Simulation summary

- Cr(BF4)F (C2/c): r2SCAN conventional cell volume 383.6 Å³, number of formula units Z 4
- Ga3AlN4 (P-43m): GFN1-xTB (tight binding) conventional cell volume 102.0 Å³, number of formula units Z 1
- Na2PbI4 (Cmmm): PBEsol conventional cell volume 527.2 Å³, number of formula units Z 2
- cubic uranium mononitride: HSE06+D3 conventional cell volume 114.8 Å³, number of atoms in the cell 8
- Ag4TeSe5 (I4/m): PBEsol conventional cell volume 417.5 Å³, number of formula units Z 2, volume per atom 20.87 Å³
- In2GaAs3 (I-4m2): LDA conventional cell volume (Z = 2) 306.5 Å³
- SrAuZn3 (I4mm): PBEsol conventional cell volume (Z = 2) 201.1 Å³
- Tl4Pt2S2TeSe (Cm): PET-OMAD-S (machine-learned potential) conventional cell volume 508.1 Å³, number of formula units Z 2, volume per atom 25.41 Å³